Fe2FrCl6 in C2
functional: r2SCAN+U+rVV10
CBM effective mass: 14.00 mₑ